* Y3MoO6 (space group R-3): r2SCAN+U and HSE06 maximum polar-mode LO frequency ω$_{LO}$ 645 cm^-1
* CaZn2(OH)6·2H2O (space group P21/c): r2SCAN maximum polar-mode LO frequency ω$_{LO}$ 3787 cm^-1
* BaF$_{4}$ (space group #11): r2SCAN maximum polar-mode LO frequency ω$_{LO}$ 566 cm^-1
* TlMnF4 (space group C2/c): r2SCAN+U and HSE06 maximum polar-mode LO frequency ω$_{LO}$ 674 cm^-1
* TlCuHfS$_{3}$ (space group #63): r2SCAN maximum polar-mode LO frequency ω$_{LO}$ 323 cm^-1
* Ca$_{6}$Se$_{5}$S (space group #12): r2SCAN and r2SCAN+rVV10 maximum polar-mode LO frequency ω$_{LO}$ 288 cm^-1
* KGdGeS$_{4}$ (space group #4): r2SCAN+rVV10 and HSE06 maximum polar-mode LO frequency ω$_{LO}$ 447 cm^-1
* In2P2O7 (space group P21/c): r2SCAN maximum polar-mode LO frequency ω$_{LO}$ 1254 cm^-1